r2SCAN+rVV10 gives orthorhombic As₄La₅S in Immm a states at the Fermi level of 0.24 per eV per atom.
r2SCAN+rVV10 shifted to the HSE06 gap gives cubic BiNa₃ a direct absorption at 589 nm of 33 per μm and an efficiency of an ideal solar cell 0.5 μm thick by direct absorption of 0.9 %.